DFT results

1. LaSb4Sc4Y3 [I4mm, No. 107]: DFT-PBEsol unit cell volume (24 atoms) 611.9 Å³
2. MnNi3S2Se2 [Cmm2, No. 35]: DFT-r2SCAN unit cell volume (Z = 2) 283.3 Å³
3. ordered Sn0.125Ge0.125Si0.75 [Cm, No. 8]: DFT (LDA) unit cell volume (16 atoms) 343.8 Å³
4. MgAgZn2Te4 [Ama2]: DFT-r2SCAN unit cell volume (Z = 4) 975.8 Å³, volume per atom 30.49 Å³
5. S4Sc3 [C2/m, No. 12]: DFT-r2SCAN unit cell volume 283.1 Å³, number of atoms in the cell 14
6. CuInNi2 [P4/mmm, No. 123]: DFT-r2SCAN unit cell volume 51.62 Å³, number of atoms in the cell 4
7. γ-InSe [R3m, No. 160]: DFT (LDA) unit cell volume (hexagonal axes, 12 atoms) 338.5 Å³, volume per atom 28.21 Å³
8. CuGeSb [P213, No. 198]: PBEsol+D3(BJ) unit cell volume (Z = 4) 219.0 Å³, volume per atom 18.25 Å³
9. C2ClO6Sr2 [C2/m, No. 12]: DFT-r2SCAN unit cell volume (Z = 2) 317.5 Å³, volume per atom 14.43 Å³
10. Cu3S2Se2V [Cmm2, No. 35]: PET-OMAD-S+D3(BJ) (machine-learned potential) unit cell volume 298.4 Å³, number of atoms in the cell 16
11. Al5N2P3 [Imm2, No. 44]: DFT-PBEsol unit cell volume 312.3 Å³, number of formula units Z 2, volume per atom 15.61 Å³
12. S2Se2Sn7Te3 [R-3m, No. 166]: DFT-r2SCAN unit cell volume (hexagonal axes, 42 atoms) 1194 Å³
13. BaBiS2F [P4/nmm]: PBE+D3 unit cell volume 249.5 Å³, number of atoms in the cell 10
14. Ra5PS3 [P21/m]: r2SCAN+rVV10 unit cell volume (18 atoms) 727.7 Å³
15. B6Fe4O13 [I-42m, No. 121]: r2SCAN+U unit cell volume (46 atoms) 427.8 Å³
16. BrClCs2 [P4/mmm, No. 123]: DFT-r2SCAN unit cell volume 184.5 Å³, number of formula units Z 1, volume per atom 46.12 Å³